| crystal | symmetry | system | functional | result | expt. |
|---|---|---|---|---|---|
| RbSbCl₆ | #148 | element: Rb | PBEsol, harmonic | PBEsol first phonon gap edge ratio (upper/lower, 1 if gapless) 1.07; ZPE (PBEsol) 27.2 meV/atom; vibrational entropy at 298 K (PBEsol) 340.8 J/(mol K); isochoric heat capacity at T = 298 K from harmonic lattice dynamics (DFT-PBEsol) 188.0 J/(mol K); Rb-projected mean phonon frequency from PBEsol 44 cm-1 | - |
| SrAg₂Si₂ | #139 | - | PET-OMAD-S (machine-learned potential) | lowest zone-centre optic mode frequency (negative when imaginary) 87.58 cm-1; average linear thermal expansion coefficient at room temperature 16.01 ppm/K; Grüneisen parameter at room temperature 1.867; isobaric heat capacity Cp at room temperature 119.85 J/(mol K); 298.15 K entropy 175.40 J/(mol K) | - |
| OsBeGe | #107 | element: Ge | PBEsol, harmonic | PBEsol first phonon gap edge ratio (upper/lower, 1 if gapless) 1.31; ZPE (PBEsol) 49.9 meV/atom; vibrational entropy at 298 K (PBEsol) 71.1 J/(mol K); Ge-projected mean phonon frequency from PBEsol 213 cm-1; PBEsol average force constant of germanium 214 N/m; Ge RMS thermal displacement per Cartesian direction at 0 K from PBEsol 0.0346 angstrom | - |
| TiAl | #141 | - | PET-OMAD-S (machine-learned potential) | 298.15 K entropy 50.32 J/(mol K) | TiAl (δ): standard entropy = 52.3 J/(mol K) (298 K) |
| rocksalt ScAs | - | - | PET-OMAD-S (machine-learned potential) | average linear thermal expansion coefficient at room temperature 11.27 ppm/K; Grüneisen parameter at room temperature 1.545; isobaric heat capacity Cp at room temperature 47.22 J/(mol K); 298.15 K entropy 60.16 J/(mol K) | - |
| BaPbCl₄ | #123 | - | a learned potential, harmonic, at constant volume, on a structure that the potential relaxed and DFT didn't | lattice specific heat Cv at 298 K (harmonic phonons, ML potential) 144.6 J/(mol K) | - |
| AgCd | #62 | - | PET-OMat, quasi-harmonic to first order, at constant pressure (on a structure that the potential relaxed and DFT didn't) | constant-pressure heat capacity at room temperature from a machine-learning potential 53.2 J/(mol K) | - |
| L12 PtAu3 | Pm-3m | - | PBEsol | average linear thermal expansion coefficient at room temperature 12.06 ppm/K; Grüneisen parameter at room temperature 2.904; isobaric heat capacity Cp at room temperature 102.00 J/(mol K); 298.15 K entropy 181.00 J/(mol K) | - |